At the r2SCANh level, Ag8Cd4TiSi3S16 [I-4m2, #119] shows a magnetic moment of 0.00 μB per formula unit.

At the DFT (r2SCAN) level, AgS2O6F2 [P21/c] shows a total magnetic moment of 1.00 μB per formula unit.

At the r2SCAN+rVV10 level, layered lithium trititanate shows a net moment of 0.00 μB/formula unit.

According to r2SCAN+U, Cs2Co2O5 [I213, #199] has a magnetic moment of 0.00 μB/formula unit.

At the r2SCANh level, La4Ga6O15 [Ima2] shows a net moment per formula unit of 0.00 μB.

At the DFT (r2SCAN) level, Tb4ZrAl15 [R-3m, #166] (remark: 4f moments left out) shows a magnetic moment per formula unit of 0.00 μB.

At the hybrid DFT (HSE06) level, Y27SbN26 [Fm-3m, #225] shows a total magnetic moment per formula unit of 0.00 μ_B.

According to DFT (r2SCAN), Zr6AlGe [C2/m, #12] has a net magnetic moment of 0.00 μB/formula unit.

At the DFT (r2SCAN) level, Mg2NiO3 [P-3m1, #164] (remark: the magnetic order is undecided) shows a magnetic moment of 2.00 μB/formula unit.

At the HSE06+D3 level, CuNb2HS4 [Pmma] shows a net magnetic moment of 0.00 μB/formula unit.

At the DFT (r2SCAN) level, LuRhO3 [R3c] shows a magnetic moment of 0.00 μB per formula unit.

At the DFT (r2SCAN) level, Hf3Ir3PbBi2 [Imm2, #44] shows a total magnetic moment of 0.00 μB/formula unit.

At the rev-vdW-DF2 level, NaSr3F6 [R-3m] shows a total spin moment of 0.00 μB/formula unit.

At the r2SCAN+D4 level, YSeF (yttrium fluoroselenide) [Pmmn, #59] shows a total magnetic moment of 0.00 μB per formula unit.

According to DFT (PBEsol), half-Heusler GdPdSb (remark: another spin order may be lower) has a total magnetic moment of 7.00 μB per formula unit.

According to hybrid DFT (HSE06), Sr3HfMn2O9 [P-3m1] has a total magnetic moment per formula unit of 0.00 μ_B.

At the hybrid DFT (HSE06) level, YScO2Te [I4mm, #107] shows a magnetic moment per formula unit of 0.00 μB.

According to DFT (r2SCAN), TlSbS2 (thallium antimony sulfide) [P21/c, #14] has a total magnetic moment of 0.00 μB per formula unit.

According to DFT (r2SCAN), Rb2CuP3S9 [Cc, #9] has a magnetic moment per formula unit of 0.00 μB.

According to DFT (r2SCAN), Si2As2Te [Cmc21] has a total spin moment per formula unit of 0.00 μB.

According to r2SCAN+rVV10, CsBeVSe3 [Cmcm] has a total magnetization of 0.00 μB per formula unit.

At the r2SCANh level, CaCu16Cd7Sn8S32 [I-42m, #121] shows a magnetic moment of 0.00 μB per formula unit.

At the DFT (r2SCAN) level, Zr2InCSb [P3m1] shows a total magnetization of 0.00 μB per formula unit.

According to r2SCAN+rVV10, CaPt2In7 [I4/mmm, #139] has a magnetic moment per formula unit of 0.00 μB.

At the DFT (r2SCAN) level, AuInS2 [P63/mmc, #194] shows a net magnetic moment of 0.00 μB per formula unit.

According to DFT (r2SCAN), CaLu3AlSiO9 [P21/c, #14] has a total magnetic moment of 0.00 μB per formula unit.

According to DFT (PBE), MgCuO3 [R-3] (remark: another spin order may be lower) has a total magnetic moment per formula unit of 1.0 μ_B.

At the hybrid DFT (HSE06) level, Si2(CN2)3 [R-3c, #167] shows a total spin moment of 0.00 μB/formula unit.

At the PBEsol+SOC level, FePdS2 [P-6m2, #187] (remark: another spin order may be lower) shows a total magnetic moment per formula unit of 1.94 μB.

At the DFT (r2SCAN) level, Ir6Ga3Sn2B2 [P-62m, #189] shows a magnetic moment of 0.00 μB per formula unit.

According to r2SCAN+rVV10, ReTiMo2Te8 [Pmm2, #25] (remark: another spin order may be lower) has a total spin moment per formula unit of 0.69 μB.

At the PW91 level, Fe7W [Im-3m, #229] (remark: another spin order may be lower) shows a total magnetic moment per formula unit of 13.92 μ_B.